Computed values

crystal  symmetry  functional  unit-cell volume [Å³]  number of atoms in the cell
monoclinic NbSCl2  C2  PET-OMAD-S+D3(BJ) (machine-learned potential)  341.7  16